Simulation summary

monoclinic AsBiN (space group C2/m, monoclinic) / r2SCAN+rVV10 shifted to the HSE06 gap (remark: The value of refractive_index_at_long_wavelengths lies beyond what a crystal can have, so it's doubtful; The value of electronic_permittivity lies beyond what a crystal can have, so it's doubtful) / theoretical maximum power conversion efficiency of a 0.5 μm thick solar cell from direct absorption 5.9 %